Computed values

Formula, Symmetry, System, Functional, Remark, Result
ordered Sn0.25Ge0.375Si0.375, R3m, -, SevenNet-0 (machine-learned potential), without LO-TO splitting, ω_max(Γ) 402 cm-1
VPd2Au, P4/mmm, "+1.5% uniaxial strain along [100], other dimensions held", GGA-PBEsol, -, density of states within about 0.2 eV of the Fermi energy 0.862 states/eV per atom; Fermi velocity averaged over the Fermi surface 4.171 10⁵ m/s; energy difference ΔE with respect to the unstrained lattice 3.411 meV per atom; uniaxial stress σ (positive in tension) 4.677 GPa
I-42d SiO2(001)/P-3m1 Hf2N2S(01-11) interface, -, -, r2SCAN+rVV10, -, shortest nearest-neighbor distance across the interface 1.69 angstrom
K3MgBr5, I4/mcm, -, r2SCAN+rVV10, -, electric field gradient (EFG) Vzz at magnesium nuclei -0.53 ×10²¹ V/m²; EFG asymmetry parameter η at the Mg site 0.00; Mg quadrupolar coupling magnitude 2.57 MHz; Mg NQR frequency ν_NQR (highest line) 0.771 MHz
PtS2 (platinum disulfide), R-3m, "Cr substitutional on Pt (Cr_Pt), in the growth that favours it most", r2SCAN+rVV10 with HSE06 band edges, further charges may be stable, energy of defect formation with the Fermi level at the gap centre 0.42 eV
Yb8Si11, Imm2, -, r²SCAN, -, elastic stiffness constant C11 117 GPa; elastic stiffness constant C12 44.2 GPa; elastic stiffness constant C13 37.4 GPa; elastic stiffness constant C22 135 GPa; elastic stiffness constant C23 24.6 GPa; elastic stiffness constant C33 134 GPa
"Fm-3m BaF2(111) grown on Cmcm La3TaO7(110), lattice match 2", -, -, r2SCAN+rVV10 with HSE06 band edges, -, valence-band offset (BaF2 minus La3TaO7) -3.61 eV; conduction-band offset (BaF2 minus La3TaO7) 0.301 eV
Ti2RhAl8, P4/mmm, -, vdW-DF3-opt2, -, V/N 15.9 A^3/atom